DFT results

Na3La3Mo20S46 [P1], compare: mixture / GGA-PBEsol / V_PBEsol 19.05 Å³ per atom / E_f (PBEsol) -1.089 eV/atom
orthorhombic LiHfTiO₄ [Imma, No. 74], no spin / r²SCAN / crystallographic density Dx 6.07 g/cc / cohesive energy of the solid 6.58 eV/atom / total DOS at the Fermi energy 0.336 per eV per atom
L12 ScGa3 [Pm-3m], -0.75% biaxial strain in the (111) plane / r²SCAN (remark: doubtful) / average Fermi velocity 6.324 10⁵ m/s
zinc blende BeS, +1.5% uniaxial strain along [111] / GGA-PBEsol (remark: without LO-TO splitting) / highest optical phonon frequency at Γ 575 1/cm
tetragonal SrO₂ [I4/mmm, No. 139] / r²SCAN / static εr 12.3
orthorhombic TaWB₂ [Amm2, No. 38], interstitial H / r²SCAN / E_bind (single H interstitial) -1.42 eV / change in cell volume induced by one extra hydrogen atom 2.5 Å3 / change in total magnetization of the cell upon insertion of one H atom 0.00 μ_B
TaSeCl3 [Cmce] / r2SCAN+rVV10 / crystallographic density Dx 4.73 g/cc / energy above the convex hull of competing phases 86 meV per atom / cohesive energy of the solid 4.33 eV/atom
tetragonal KLi₂NbO₄ [I4̄2m, No. 121] / r²SCAN / crystallographic density Dx 3.29 g/cc / energy above the convex hull of competing phases 48 meV per atom / cohesive energy of the solid 5.22 eV/atom
tetragonal GaAl₂NAs₂ [I4̄m2, No. 119] / GGA-PBEsol / single-crystal elastic constant C44 57.76 GPa / Poisson's ratio from the Hill-averaged bulk and shear moduli 0.281 / Vickers hardness (empirical model) 7.317 GPa / longitudinal sound velocity vl (polycrystalline) 5.935 km s⁻¹ / polycrystalline shear wave velocity 3.276 km s⁻¹ / Debye characteristic temperature from elastic data 417.6 K
monoclinic LiGaAs₂O₇ [C2, No. 5] / r²SCAN / magnetic moment 0.00 μB/atom
monoclinic Cd₈Se₃Te₅ [Pm, No. 6], -2.4% uniaxial strain along [010] / GGA-PBE / strain-induced change in total energy 2.404 meV per atom / uniaxial stress (tension positive) -0.969 GPa
CdSnS2 [P-6m2] / r²SCAN / electronic density of states near the Fermi level (within about 0.2 eV) 0.099 states/eV per atom